First-principles data

BiSnAg8Ba4As6 [I-42m, #121] / GAM / unit cell volume 1084 Å³ / number of atoms in the cell 40
IrFeTi2 [P4/mmm, #123] / DFT (r2SCAN) / unit cell volume (Z = 1) 56.30 Å³